Computed values

Crystal; Symmetry; Method; Flatness of the Wulff construction; Area-weighted mean surface energy from the Wulff construction [J m⁻²]
PbGa2O4; Ama2; r2SCAN; 1.13; 0.97